First-principles data

Crystal; Symmetry; Functional; Result
orthorhombic BaSrMgAsP; Cmc2₁; r²SCAN and r²SCAN+rVV10; "max. EO coefficient rij 4.17 pm/V; maximum electro-optic figure of merit n³r 87.4 pm/V; max. EO figure of merit n³r/εr (εr parallel to the field) 5.98 pm/V"
monoclinic MnAl₂Sb₂(PO₄)₆; P2₁/c; r²SCAN+U shifted to the HSE06 gap; "n(0) 1.63; optical dielectric constant 2.65; real refractive index (589 nm) 1.64; optical anisotropy Δn in the long-wavelength limit 0.014; birefringence (λ = 589 nm) 0.014; Abbe coefficient 63"